{"compound": "MnNiPdPt", "space_group": "Pmmm", "method": "r2SCAN meta-GGA", "Mn 3d partial density of states at the Fermi level per eV per Mn atom": 0.27, "Ni 3d partial density of states at the Fermi level per eV per Ni atom": 0.80, "Pd 4d partial density of states at the Fermi level per eV per Pd atom": 0.30, "Pt 5d partial density of states at the Fermi level per eV per Pt atom": 0.39}
{"compound": "MgGa2Al", "space_group": "Pnma", "method": "r2SCAN meta-GGA", "shear modulus [GPa]": 26.4, "elastic modulus [GPa]": 69.9, "Poisson ratio (ν)": 0.32, "mass density [g cm⁻³]": 4.39, "hydrostatic bulk modulus [GPa]": 65.0, "elastic anisotropy index Aᵁ": 0.67}